Calculated properties

At the r²SCAN level, TaMoC (001) (space group No. 129) (TaC termination above Mo) shows a work function of 3.98 eV.
At the HSEsol level, the (11-20) surface of ScRu2CoGa4 (space group R-3m) (10.6 Å film) shows a work function of 4.57 eV.
At the GGA-PBEsol level, Y₂ScAg (110) (space group No. 123) (7.4 Å thin film) shows a work function of 3.12 eV.
At the r²SCAN level, VRu₃Ge₂ (101̄3) (space group No. 164) shows a work function of 4.62 eV.
According to GGA-PBEsol, a (001)-oriented film of Sr₃Au₂Ge₂ (~14 Å thick, indexed on the ordered crystal's axes, outermost Sr replaced by Ca) has a work function of 3.40 eV.
At the r²SCAN level, Nb₃GeC (130) (space group No. 63) shows a work function of 4.27 eV.
According to DFT-LDA, the (100) surface of ZrPd2Cu (space group Pmmn) (9.1 Å film) has a work function of 4.70 eV.
At the HSE level, CaNiSi₃ (100) (space group No. 107) (4.0 Å thin film) shows a work function of 4.18 eV.
At the r²SCAN level, Fe₇Ge (114) (space group No. 139) shows a work function of 4.74 eV.
According to r²SCAN, Ti₆Si₂B (112̄0) (space group No. 189) (2 Ti termination above Si₂B) has a work function of 3.72 eV.
At the r²SCAN level, ordered VW₀.₂₅Mo₀.₇₅ (011) (space group No. 47) (VMo termination above VMo and VW) shows a work function of 3.83 eV.
At the r²SCAN level, Sr₄Mn₃Ge₃O₁₅ (0001) (space group No. 176) (Sr₄Ge₃O₉ termination above Mn₃O₆) shows a work function of 4.71 eV.